Computed values

[r2SCAN] Cd3Zn2S5 (R3m, rhombohedral) (remark: doubtful): κL,c(300 K) = 5.124 W/(m K)